Calculated properties

SnV<sub>4</sub>O<sub>12</sub> [#5] by r2SCAN+rVV10, harmonic, at constant volume -> molar heat capacity at constant volume at 298 K (harmonic, r²SCAN) 301 J/(mol K)
Li2ZrAs2 [P-3m1] by DFT-r2SCAN -> convex hull distance ΔE<sub>hull</sub> 0.0 meV atom⁻¹, cohesive energy 3.95 eV per atom, D(E<sub>F</sub>) 0.05 per eV per atom, Sommerfeld constant without mass enhancement 0.65 mJ/(mol K²), mass density 4.54 g cm⁻³
Hf<sub>3</sub>V<sub>2</sub>S<sub>10</sub> [#12], two-dimensional crystal, 2 layers by PBEsol+DMFT -> γ 57.05 mJ/(mol K²)
Ta5As4 [I4/m] by DFT-r2SCAN -> convex hull distance ΔE<sub>hull</sub> 0.0 meV atom⁻¹, cohesive energy 6.29 eV per atom, D(E<sub>F</sub>) 0.29 per eV per atom, Sommerfeld constant without mass enhancement 6.21 mJ/(mol K²), mass density 12 g cm⁻³, spin-orbit-corrected formation energy per atom -0.603 eV per atom
dashkovaite (magnesium formate dihydrate) (C2H6MgO6) by r2SCAN+rVV10 -> Cv (T = 50 K) 32 J/(mol K), Cv (T = 100 K) 84 J/(mol K), Cv (T = 200 K) 146 J/(mol K), Cv (T = 298 K) 184 J/(mol K), Cv (T = 600 K) 255 J/(mol K), Cv (T = 1000 K) 302 J/(mol K)
LuIrO<sub>4</sub> [#58] by PET-OMat, harmonic, at constant volume, on a structure that the potential relaxed and DFT didn't -> harmonic vibrational heat capacity at T = 298 K using a machine-learning force field (MLFF) 116.4 J/(mol K)
NbNiAs [#62] by PBEsol+DMFT -> γ 1.026 mJ/(mol K²)
Cr6O11 [P-1] by HSE06, harmonic -> vibrational entropy at 298 K (HSE06) 228 J/(mol K), HSE06 ratio of the top to the bottom of the first phonon gap (1 if gapless) 1, highest Γ-point phonon frequency without LO-TO splitting (HSE06) 764 1/cm, largest imaginary phonon frequency (HSE06, given as negative, 0 if none) 0 1/cm, wavenumber of the lowest-lying q = 0 optical phonon at the HSE06 level (negative for an unstable mode) 116 1/cm, mean phonon wavenumber at the HSE06 level 432 1/cm
InAlTe<sub>3</sub> [#161] by DFT-r2SCAN -> softest optical mode frequency at q = 0 (negative if unstable) 51.54 1/cm, isotropically averaged linear thermal expansion coefficient (TEC) at 300 K 12.97 ppm/K, macroscopic Grüneisen parameter at 300 K 1.495, isobaric heat capacity C<sub>p</sub> at T = 300 K 122.75 J/(mol K), S_298.15 211.40 J/(mol K)
YMnW<sub>2</sub>O<sub>8</sub> [#3] by harmonic phonons (r2SCAN+U, with PBEsol+U's Born charges) -> first phononic bandgap edge ratio f<sub>upper</sub>/f<sub>lower</sub> from r2SCAN+U (1 when there is no gap) 1.03, zero-point vibrational energy (ZPVE) calculated with r2SCAN+U 68.0 meV atom⁻¹, vibrational entropy at 298 K (r2SCAN+U) 234 J/(mol K), vibrational heat capacity C<sub>v</sub> at 298 K from r2SCAN+U harmonic phonons 227 J/(mol K)
ordered FeCu<sub>2</sub>Al<sub>0.5</sub>In<sub>3.5</sub> [#5] by PBEsol+DMFT -> γ 55.125 mJ/(mol K²)
CaCu<sub>6</sub>Sn<sub>6</sub> [#71] by DFT-r2SCAN -> convex hull distance ΔE<sub>hull</sub> 103 meV atom⁻¹, cohesive energy 3.49 eV per atom, D(E<sub>F</sub>) 0.30 per eV per atom, Sommerfeld constant without mass enhancement 9.2 mJ/(mol K²), mass density 7.85 g cm⁻³, spin-orbit-corrected formation energy per atom -0.024 eV per atom
TaVMo<sub>2</sub> [#123] by DFT-r2SCAN -> convex hull distance ΔE<sub>hull</sub> 41 meV atom⁻¹, cohesive energy 6.11 eV per atom, D(E<sub>F</sub>) 0.62 per eV per atom, Sommerfeld constant without mass enhancement 5.88 mJ/(mol K²), mass density 11.35 g cm⁻³, spin-orbit-corrected formation energy per atom -0.136 eV per atom
VZnGa2 [P4/mmm] by PBEsol+DMFT -> γ 19.604 mJ/(mol K²)
NbCoP [P-62m] by PBEsol+DMFT -> γ 5.898 mJ/(mol K²)
MnSb<sub>2</sub>F<sub>12</sub> [#2] by r2SCAN+U+rVV10 -> Cv (T = 50 K) 74 J/(mol K), Cv (T = 100 K) 158 J/(mol K), Cv (T = 200 K) 255 J/(mol K), Cv (T = 298 K) 303 J/(mol K), Cv (T = 600 K) 352 J/(mol K), Cv (T = 1000 K) 366 J/(mol K)
Dy2ReB6 [Pbam] by DFT-r2SCAN (remark: 4f levels left out) -> convex hull distance ΔE<sub>hull</sub> 0.0 meV atom⁻¹, D(E<sub>F</sub>) 0.18 per eV per atom, Sommerfeld constant without mass enhancement 3.87 mJ/(mol K²), mass density 9.85 g cm⁻³, spin-orbit-corrected formation energy per atom -0.693 eV per atom
Ti<sub>4</sub>CdAg [#123] by PBEsol+DMFT -> γ 12.054 mJ/(mol K²)
Ti4Co5Ga [P4/mmm] by DFT-r2SCAN -> convex hull distance ΔE<sub>hull</sub> 57 meV atom⁻¹, cohesive energy 4.92 eV per atom, D(E<sub>F</sub>) 0.47 per eV per atom, Sommerfeld constant without mass enhancement 11.1 mJ/(mol K²), mass density 7.10 g cm⁻³
SrMgPdCu [#160] by DFT-r2SCAN -> convex hull distance ΔE<sub>hull</sub> 51 meV atom⁻¹, cohesive energy 3.23 eV per atom, D(E<sub>F</sub>) 0.39 per eV per atom, Sommerfeld constant without mass enhancement 3.68 mJ/(mol K²), mass density 5.04 g cm⁻³
UNi<sub>2</sub>Al<sub>3</sub> [#191] by DFT-r2SCAN -> convex hull distance ΔE<sub>hull</sub> 4 meV atom⁻¹, cohesive energy 4.79 eV per atom, D(E<sub>F</sub>) 0.46 per eV per atom, Sommerfeld constant without mass enhancement 6.42 mJ/(mol K²), mass density 7.71 g cm⁻³, spin-orbit-corrected formation energy per atom -0.537 eV per atom [lab value: Sommerfeld coefficient 120 mJ/(mol K²)]
A15 Nb<sub>3</sub>Si [#223] by PBEsol+DMFT -> γ 13.024 mJ/(mol K²) [lab value: Sommerfeld coefficient 24 mJ/(mol K²) (A15)]
BaFeN<sub>2</sub> [#64] by DFT-r2SCAN -> phonon contribution to the entropy (T = 50 K) 11.2 J/(mol K), phonon contribution to the entropy (T = 100 K) 32.8 J/(mol K), phonon contribution to the entropy (T = 200 K) 70.8 J/(mol K), phonon contribution to the entropy (T = 298 K) 100.4 J/(mol K), phonon contribution to the entropy (T = 600 K) 161.6 J/(mol K), phonon contribution to the entropy (T = 1000 K) 210.8 J/(mol K)
FePd<sub>12</sub>In<sub>3</sub> [#123] by DFT-r2SCAN -> convex hull distance ΔE<sub>hull</sub> 24 meV atom⁻¹, cohesive energy 4.21 eV per atom, D(E<sub>F</sub>) 0.66 per eV per atom, Sommerfeld constant without mass enhancement 24.8 mJ/(mol K²), mass density 11.17 g cm⁻³